Computed values

- Br6 La1 Na2 Rb1 (space group R3): HSE06 calculated bandgap energy 5.73 eV
- Al1 In1 Se4 Zn1 (space group I-4): HSE06 high-frequency dielectric constant ε_∞ 6.03, index of refraction (n) 2.46, optical anisotropy Δn 0.005, reflectivity below the band gap 0.178, α_e 26.7 Å³ per formula unit
- Ba1 Ge1 Rh1 (space group P21/c): r2SCAN ε_1 at 633 nm 1.7, imaginary relative permittivity (2nk) at 633 nm 11
- melt-quenched amorphous Ga40O60, Ag_i, arithmetic mean over sites: HSE06 (remark: this method missed its lab check; a learned potential made the glass; only 2 of 6 sites gave a value) vertical charge transition level above the VBM, charge +2 to +3 -0.54 eV, vertical CTL (+2 → +3) depth from the CBM 4.27 eV